Computed values

Fe₂B₇ [Pbam], (010) facet, outermost layer B, subsurface FeB, B and B and, on the other side, outermost layer 2 B, subsurface B by r2SCAN meta-GGA -> mean surface energy 2.40 J/m², mean tensile surface stress averaged over directions 1.6 N/m
Hf₄NbC₄ [I4/m], (110) facet, outermost layer HfC, subsurface C and, on the other side, outermost layer Nb, subsurface HfC by r2SCAN meta-GGA -> mean surface energy 2.72 J/m², mean tensile surface stress averaged over directions 0.5 N/m
Hg₂CdSe₃ [Cc], (001) facet, outermost layer Hg₂Cd, subsurface 3 Se and, on the other side, outermost layer 3 Se, subsurface Hg₂Cd by r²SCAN+rVV10 -> mean surface energy 0.63 J/m², mean tensile surface stress averaged over directions 0.8 N/m
InAl₂As₃ [Cc], (101) facet, outermost layer As, subsurface InAl₂As by r²SCAN+rVV10 -> mean surface energy 0.88 J/m², empty surface states below conduction bottom 0.39 eV, mean tensile surface stress averaged over directions 0.6 N/m
Sc₂PtZn [Fm3̄m], (100) facet, outermost layer 2 Sc, subsurface PtZn and, on the other side, outermost layer PtZn, subsurface 2 Sc by r2SCAN meta-GGA -> mean surface energy 1.70 J/m², mean tensile surface stress averaged over directions 1.2 N/m
HfCuGa [P63/mmc], (0001) surface, ending in Hf over CuGa and, on the other side, ending in CuGa over Hf by r2SCAN meta-GGA -> mean surface energy 1.93 J/m², mean tensile surface stress averaged over directions 0.5 N/m
BiCu₂O₄ [I4₁/a], (211) facet, outermost layer O, subsurface BiO and, on the other side, outermost layer Cu, subsurface O by r2SCAN meta-GGA -> mean surface energy 0.83 J/m², mean tensile surface stress averaged over directions 1.9 N/m
Ba4HfTi3O12 [I4mm], (110) surface, ending in half a plane of O over Ba2Ti2O2 and, on the other side, ending in half a plane of O over Ba2HfTiO2 by r2SCAN meta-GGA -> mean surface energy 1.35 J/m², filled surface states above valence top 0.67 eV, mean tensile surface stress averaged over directions 0.3 N/m
Mg₄Pt₃Au [P4/mmm], (100) facet, outermost layer Mg (out of 4 Mg), subsurface PtAu (out of Pt₃Au) and 4 Mg and, on the other side, outermost layer 2 Pt (out of Pt₃Au), subsurface 3 Mg (out of 4 Mg) and Pt₃Au by r2SCAN meta-GGA -> mean surface energy 1.65 J/m², mean tensile surface stress averaged over directions 1.4 N/m
Ni₃Sn [Pmmn], (010) facet, outermost layer NiSn, subsurface 2 Ni and, on the other side, outermost layer 2 Ni, subsurface NiSn by r2SCAN meta-GGA -> mean surface energy 1.97 J/m², mean tensile surface stress averaged over directions 0.7 N/m
La21Mn8Sn7C12 [Fm-3m], (100) surface, ending in half a plane of C over 4 La and, on the other side, ending in half a plane of C over La5Sn5 by r2SCAN meta-GGA -> mean surface energy 0.92 J/m², mean tensile surface stress averaged over directions 0.6 N/m
LaRh2Si2 [I4/mmm], (001) surface, ending in Si over 2 Rh and, on the other side, ending in La over Si by r2SCAN meta-GGA -> mean surface energy 1.36 J/m², mean tensile surface stress averaged over directions 0.8 N/m
YbBCO (Ba₂YbCu₃O₇), (010) facet, outermost layer Ba₂YbO₃, subsurface Cu₃O₄ and, on the other side, outermost layer Cu₃O₄, subsurface Ba₂YbO₃ by r2SCAN meta-GGA -> mean surface energy 1.16 J/m², mean tensile surface stress averaged over directions 2.5 N/m
Cu₆Zn₃As₄S₁₂ [R3], (112̄0) facet, outermost layer CuS, subsurface CuS and S and, on the other side, outermost layer S, subsurface Cu and ZnS by r2SCAN meta-GGA -> mean surface energy 0.45 J/m², empty surface states below conduction bottom 0.73 eV, mean tensile surface stress averaged over directions 0.3 N/m
La₁₂MgIn₃ [P4/mmm], (100) facet, outermost layer 8 La, subsurface La₄MgIn₃ and, on the other side, outermost layer La₄MgIn₃, subsurface 8 La by r2SCAN meta-GGA -> mean surface energy 0.80 J/m², mean tensile surface stress averaged over directions 1.0 N/m
palladium monoselenide [P4₂/m], (100) facet, outermost layer Pd, subsurface 2 Se and, on the other side, outermost layer 2 Se, subsurface Pd by r2SCAN meta-GGA -> mean surface energy 0.84 J/m², mean tensile surface stress averaged over directions 0.2 N/m
selenium disulphide [P1], (100) facet, outermost layer S, subsurface S and S and, on the other side, outermost layer S, subsurface 2 Se by r²SCAN+rVV10 -> mean surface energy 0.11 J/m², mean tensile surface stress averaged over directions 0.1 N/m
CuAlSeS [Cc], (11-1) surface, ending in Cu over S and, on the other side, ending in Se over Al, Se and Al by r2SCAN meta-GGA -> mean surface energy 0.53 J/m², mean tensile surface stress averaged over directions 0.0 N/m
BaAu₂Sn₂ [P4/nmm], (001) facet, outermost layer half a layer of Ba, subsurface Sn and, on the other side, outermost layer half a layer of Ba, subsurface Au by r2SCAN meta-GGA -> mean surface energy 0.89 J/m², mean tensile surface stress averaged over directions -0.3 N/m
FeSnOS [P4/nmm], (001) facet, outermost layer Fe, subsurface 2 O and, on the other side, outermost layer Sn, subsurface S by r2SCAN meta-GGA -> mean surface energy 0.20 J/m², mean tensile surface stress averaged over directions 0.5 N/m
SrPd₃Al₂ [P6/mmm], (101̄1) facet, outermost layer half a layer of Al, subsurface Pd and, on the other side, outermost layer half a layer of Al, subsurface SrPd₂ by r2SCAN meta-GGA -> mean surface energy 1.39 J/m², mean tensile surface stress averaged over directions 0.6 N/m
Mo₉O₂₆ [P2/c], (001) facet, outermost layer MoO, subsurface O and O and, on the other side, outermost layer O, subsurface O and MoO₂ by r2SCAN meta-GGA -> mean surface energy 0.87 J/m², mean tensile surface stress averaged over directions 0.5 N/m
C15 ScIr₂, (111) facet, outermost layer Sc, subsurface Ir and, on the other side, outermost layer 3 Ir, subsurface Sc by r2SCAN meta-GGA -> mean surface energy 2.40 J/m², mean tensile surface stress averaged over directions 2.4 N/m
ordered In₀.₂₅Al₀.₇₅N [Cm], (101̄) facet, outermost layer N, subsurface 2 Al, N and InAlN₂ and, on the other side, outermost layer InAlN₂, subsurface N by r2SCAN meta-GGA -> mean surface energy 1.89 J/m², filled surface states above valence top 0.89 eV, empty surface states below conduction bottom 1.13 eV, mean tensile surface stress averaged over directions -0.9 N/m